Simulation summary

Crystal	Space group	Functional	Result
Pu2PdBaS4	Cmcm	r2SCAN	mean Bader atomic volume of barium 26.2 Å3; mean Bader atomic volume of palladium 19.6 Å3; mean Bader atomic volume of plutonium 20.4 Å3; mean Bader atomic volume of sulfur 26.8 Å3
PuCs2I5Cl	I4mm	r2SCAN+rVV10	saturation magnetisation μ_0M_s 0.12 T